Computed values

## Sc2GaN (R-3m)
DFT-r2SCAN results
optical absorption per unit volume of a small spherical particle in water between 400 and 700 nm: 19 μm²/μm³
optical absorption per unit volume of a small spherical particle in water between 700 and 1350 nm: 8.1 μm²/μm³

## C6H6BrN (P21/m)
HSE06+D3(BJ) results
calculated minimum vertical band gap: 4.883 eV